Calculated properties

Compound; Symmetry; System; Functional; Remark; Result; expt.
rhombohedral K4IO6; R-3c, rhombohedral; -; r2SCAN; -; "hull distance 39 meV/atom; E_coh per atom 3.20 eV per atom; density of states at the Fermi level 0.52 per eV per atom; Sommerfeld constant without mass enhancement 13.5 mJ/(mol K²); D_calc 3.23 g/cc; spin-orbit-corrected formation energy per atom -1.220 eV per atom"; -
tetragonal Rh3P2; P-4m2, tetragonal; -; r2SCAN; -; "hull distance 67 meV/atom; E_coh per atom 5.38 eV per atom; density of states at the Fermi level 0.44 per eV per atom; Sommerfeld constant without mass enhancement 5.20 mJ/(mol K²); D_calc 8.87 g/cc"; -
rhombohedral FeRh2Cu2; R-3m, rhombohedral; -; r2SCAN; -; "hull distance 98 meV/atom; E_coh per atom 4.68 eV per atom; density of states at the Fermi level 0.59 per eV per atom; Sommerfeld constant without mass enhancement 6.90 mJ/(mol K²); D_calc 10.11 g/cc"; -
amorphous Hf–Ti–Sr–O (25.8 at.% Hf, 5.5 at.% Ti, 3.1 at.% Sr and 65.6 at.% O); -; -; r²SCAN+rVV10; a learned potential made the glass; "S_vib at T = 300 K 2.45 k_B per atom; energy of zero-point motion 67.5 meV/atom"; -
tetragonal CoRh9Ir2; P4/mmm, tetragonal; -; r2SCAN; -; "hull distance 22 meV/atom; E_coh per atom 5.66 eV per atom; density of states at the Fermi level 0.99 per eV per atom; Sommerfeld constant without mass enhancement 28.0 mJ/(mol K²); D_calc 13.9 g/cc; spin-orbit-corrected formation energy per atom -0.003 eV per atom"; -
orthorhombic AgNiF4; Cmmm, orthorhombic; -; r²SCAN+U; -; "hull distance 68 meV/atom; density of states at the Fermi level 0.18 per eV per atom; Sommerfeld constant without mass enhancement 2.58 mJ/(mol K²); D_calc 5.25 g/cc"; -
orthorhombic Y2NiZnSi2; Pmm2, orthorhombic; -; r2SCAN; -; "hull distance 7 meV/atom; E_coh per atom 4.73 eV per atom; density of states at the Fermi level 0.52 per eV per atom; Sommerfeld constant without mass enhancement 7.32 mJ/(mol K²); D_calc 5.23 g/cc"; -
TiAu4Al; Cmmm; -; r2SCAN; -; "hull distance 0.0 meV/atom; E_coh per atom 4.09 eV per atom; density of states at the Fermi level 0.22 per eV per atom; Sommerfeld constant without mass enhancement 3.12 mJ/(mol K²); D_calc 14.43 g/cc; spin-orbit-corrected formation energy per atom -0.458 eV per atom"; -
tetragonal strontium magnesium tungstate (Sr2MgWO6); -; -; r²SCAN, harmonic; -; "ratio of the frequencies just above and just below the lowest phonon gap in r2SCAN (1 for a gapless spectrum) 1.15; r2SCAN ZPE 62.2 meV/atom; lattice vibrational entropy (r2SCAN, T = 298 K) 220 J/(mol K)"; -
amorphous Si–Y–Al–Mg–O–N (27.4 at.% Si, 4.1 at.% Y, 3.7 at.% Al, 2.2 at.% Mg, 50 at.% O and 12.5 at.% N); -; -; r²SCAN+rVV10; a learned potential made the glass; "S_vib at T = 300 K 1.67 k_B per atom; energy of zero-point motion 98.8 meV/atom"; -
orthorhombic AmVS3; Pnma, orthorhombic; -; r2SCAN; -; "hull distance 26 meV/atom; E_coh per atom 4.77 eV per atom; density of states at the Fermi level 0.79 per eV per atom; Sommerfeld constant without mass enhancement 9.30 mJ/(mol K²); D_calc 6.83 g/cc; spin-orbit-corrected formation energy per atom -1.620 eV per atom"; -
orthorhombic Cu3TaTe2Se2; Cmm2, orthorhombic; -; r²SCAN+rVV10; -; "isochoric heat capacity CV at T = 50 K 72.8 J/(mol K); isochoric heat capacity CV at T = 100 K 140.0 J/(mol K); isochoric heat capacity CV at T = 200 K 180.0 J/(mol K); isochoric heat capacity CV at T = 298 K 190.4 J/(mol K); isochoric heat capacity CV at T = 600 K 197.6 J/(mol K); isochoric heat capacity CV at T = 1000 K 198.4 J/(mol K)"; -
tetragonal Mg5RhAg4; P4/mmm, tetragonal; -; r2SCAN; -; "hull distance 4 meV/atom; E_coh per atom 2.82 eV per atom; density of states at the Fermi level 0.30 per eV per atom; Sommerfeld constant without mass enhancement 7.2 mJ/(mol K²); D_calc 6.29 g/cc"; -
Ag5MnSe5; C2/m; -; r2SCAN; -; "hull distance 59 meV/atom; E_coh per atom 2.96 eV per atom; density of states at the Fermi level 0.37 per eV per atom; Sommerfeld constant without mass enhancement 9.6 mJ/(mol K²); D_calc 6.92 g/cc"; -
CaZr3Rh4; R-3m; -; r2SCAN; -; "hull distance 61 meV/atom; E_coh per atom 5.85 eV per atom; density of states at the Fermi level 0.65 per eV per atom; Sommerfeld constant without mass enhancement 12.24 mJ/(mol K²); D_calc 8.24 g/cc"; -
orthorhombic ErCrB4; Pbam, orthorhombic; -; r2SCAN; -; "hull distance 0.0 meV/atom; density of states at the Fermi level 0.04 per eV per atom; Sommerfeld constant without mass enhancement 0.48 mJ/(mol K²); D_calc 7.54 g/cc; non-4f contribution to the total magnetic moment 0.00 μB per formula unit"; -
tetragonal ordered Ni3In0.5Al0.25Ga0.25; I4/mmm, tetragonal; biaxial ε∥ = -1.6%, (001) plane; PBEsol+DMFT; -; electronic specific heat coefficient 22.756 mJ/(mol K²); -
ilmenite-type LiNbO3; R-3; -; r²SCAN, harmonic; -; "ratio of the frequencies just above and just below the lowest phonon gap in r2SCAN (1 for a gapless spectrum) 1; r2SCAN ZPE 68.6 meV/atom; lattice vibrational entropy (r2SCAN, T = 298 K) 92.0 J/(mol K)"; LiNbO3 (hexagonal, R3c): standard entropy = 85.4 J/(mol K) (298 K)
orthorhombic Y3IrAg2; Cmmm, orthorhombic; -; r2SCAN; -; "hull distance 10 meV/atom; E_coh per atom 4.74 eV per atom; density of states at the Fermi level 0.62 per eV per atom; Sommerfeld constant without mass enhancement 8.82 mJ/(mol K²); D_calc 8.33 g/cc; spin-orbit-corrected formation energy per atom -0.532 eV per atom"; -
orthorhombic MnFe2Pt5; Cmmm, orthorhombic; -; r2SCAN; -; "hull distance 14 meV/atom; E_coh per atom 5.54 eV per atom; density of states at the Fermi level 0.52 per eV per atom; Sommerfeld constant without mass enhancement 9.76 mJ/(mol K²); D_calc 16.35 g/cc; spin-orbit-corrected formation energy per atom -0.396 eV per atom"; -
monoclinic AcOsSi2; P2_1/m, monoclinic; -; r2SCAN; -; "hull distance 0.0 meV/atom; E_coh per atom 5.91 eV per atom; density of states at the Fermi level 0.39 per eV per atom; Sommerfeld constant without mass enhancement 3.72 mJ/(mol K²); D_calc 9.62 g/cc; spin-orbit-corrected formation energy per atom -0.661 eV per atom"; -
rhombohedral Ti3Ru4Zn; R-3m, rhombohedral; -; PBEsol+DMFT; -; electronic specific heat coefficient 12.792 mJ/(mol K²); -
orthorhombic Tm11Ir4In9; Cmmm, orthorhombic; -; ab initio molecular dynamics (r²SCAN, at a learned potential's melting point); -; "melting enthalpy ΔHm from first-principles molecular dynamics 499 kJ/mol; solid-to-liquid volumetric change at the melting point 7.4 %; mean atomic volume of the crystal at the computed melting point from first-principles molecular dynamics 24.50 A^3/atom; melt density from ab initio molecular dynamics at the calculated melting temperature 9.62 g/cc; average atomic diffusion coefficient in the melt at the calculated melting point (AIMD) 0.7 10⁻⁵ cm²/s; N(EF) of the liquid at the calculated Tm (AIMD) 0.62 per eV and atom"; -
ScRu2Ge2; I4/mmm; -; r2SCAN; -; "hull distance 75 meV/atom; E_coh per atom 5.42 eV per atom; density of states at the Fermi level 0.51 per eV per atom; Sommerfeld constant without mass enhancement 6.05 mJ/(mol K²); D_calc 7.74 g/cc"; -